DFT results

Cs<sub>3</sub>H<sub>2</sub>F (I4/mmm) by PBEsol+D3 → structural energy difference relative to the Cmcm form 0.62 meV/atom, harmonic average of the effective mass of holes over crystal directions 0.760 mₑ